First-principles data

With r2SCAN meta-GGA, we obtain for Ni7Pt5 (P1) a density of states at the Fermi level with spin-orbit coupling of 0.85 per eV per atom and a cohesive energy with SOC of 4.88 eV per atom. With r2SCAN meta-GGA, we obtain for tetragonal CuNi₁₂Pt₃ (P4/mmm) a density of states at the Fermi level with spin-orbit coupling of 1.12 per eV per atom and a cohesive energy with SOC of 4.68 eV per atom.